Cd6Te3S2Se (Cm, monoclinic) by MS2 (remark: doubtful: it includes the strain energy of another functional's geometry) → energy of formation -0.5 eV per atom
Fr2H2Po (C2/c) by r2SCAN+rVV10 → energy above hull 0.0 meV/atom, density 5.74 g/cm³, formation energy with spin-orbit coupling -0.617 eV/atom
BaSrTe2O8 (P-3m1, trigonal) by DFT-LDA → calculated band gap 2.8 eV
TiIrPt2 (P4/mmm, tetragonal) by rMS-RPBEl → energy of formation -0.9 eV per atom
BeZnSi2P4 (I-4, tetragonal), Va_Si center, 2b site (0, 0, 0.5), under growth conditions most favorable to the defect by r2SCAN with HSE06 band edges (remark: further charges may be stable) → formation energy with Fermi level at valence band top (charge -4) 10.56 eV
AgCrVO4 (P-1, triclinic) by r2SCAN+U → energy of formation -1.9 eV per atom
amorphous (Ga2O3)0.351(GeO2)0.378(WO3)0.27 by r2SCAN+rVV10 (remark: a learned potential made the glass; the cells have voids) → electronic dielectric constant 3.16, static dielectric constant 9.61
MgCo3B2 (P6/mmm) by DFT (r2SCAN) (remark: metallic, and in good metals electrons carry most of the heat) → bulk over shear modulus 1.72, longitudinal sound speed 7.87 km/s, transverse sound speed 4.50 km/s, mean sound speed 5.00 km/s, Debye temperature 693 K, minimum lattice thermal conductivity 2.0 W/(m K)
BaB2O4 (R-3c) by DFT (r2SCAN) → distance to the next valence band 0.00 eV
ScTa3O6 (R-3, rhombohedral) by DFT (r2SCAN) → shear modulus 62 GPa, Young's modulus 164 GPa
Pr3NS3 (Pnma), (100) surface, ending in S over Pr, from the bulk band edges by hybrid DFT (HSE06) (remark: 4f levels left out) → surface electron affinity 3.3 eV
ordered Hf0.5Zr0.5N (P6_3/mmc, hexagonal) by rSCAN → density of states within about 0.2 eV of the Fermi level 0.066 states/eV per atom
nine-layer rhombohedral BaRuO3 by r2SCAN+rVV10 → spin moment of Ru 0.85 μB
K3NaCr2O8 (C2/c, monoclinic) by DFT (r2SCAN) → nearest neighbours (Cr–O) 1.62 Å, nearest neighbours (Na–O) 2.34 Å, nearest neighbours (K–O) 2.61 Å
Ti3Sb (Pmmn, orthorhombic) by DFT (r2SCAN) → mean Bader charge (Ti) 0.57 e, mean Bader charge (Sb) -1.70 e
BaSi7N10 (Pc), Mn on Si's site, site 2a at 0.42 0.03 0.34, in the growth that favours it most by r2SCAN with HSE06 band edges (remark: further charges may be stable) → formation energy with Fermi level at valence band top (charge +1) 0.39 eV, formation energy with Fermi level at valence band top (charge 0) 1.98 eV, formation energy with Fermi level at valence band top (charge -1) 4.42 eV, formation energy with Fermi level at valence band top (charge -2) 7.58 eV, formation energy with Fermi level at valence band top (charge -3) 12.92 eV
Ca8Zn2Ga (C2/m) by DFT (r2SCAN) → field gradient Vzz (Zn) -2.40 ×10²¹ V/m², field gradient's asymmetry (Zn) 0.41, quadrupole coupling size (Zn) 7.09 MHz, highest NQR line (Zn) 2.06 MHz, field gradient Vzz (Ga) 2.98 ×10²¹ V/m², field gradient's asymmetry (Ga) 0.56
AuSn3Sb2 (I4/mmm, tetragonal), Ge_Sn center (next to 4 Au and 2 Sb), substituted fraction x = 1/15 by DFT (r2SCAN) → substitution energy 0.8 eV
AuCuGa2O4 (P-6m2), at 4 GPa by hybrid DFT (HSE06) → lowest optical phonon at the zone centre (negative if imaginary) 47.58 cm⁻¹
YWB4 (Pbam, orthorhombic), (211)-oriented surface by r2SCAN+rVV10 (remark: about 0.6 eV less on a face of like energy) → surface semilocal electron affinity 4.07 eV
Cu2SnTe3 (Imm2, orthorhombic), (001) in-plane biaxial strain of +0.8% by DFT (PBEsol) → lowest optical phonon at the zone centre (negative if imaginary) 45.57 cm⁻¹
CdSnAsP (Cc), 119Sn Mössbauer spectrum by r2SCAN+rVV10 → isomer shift against CaSnO3 or SnO2 (Sn) 1.70 mm/s, quadrupole splitting (Sn) -0.03 mm/s, field gradient Vzz (Sn) 0.29 ×10²¹ V/m², field gradient's asymmetry (Sn) 0.86
Fe7Mo6 (R-3m, rhombohedral) by hybrid DFT (HSE06) (remark: doubtful) → volume 14 Å³ per atom
rhombohedral Ga2O3(0001) on orthorhombic ScAlO3(110) by r2SCAN+rVV10 → work of separation 2.01 J/m², shortest distance across 1.89 Å, interface dipole 1.04 eV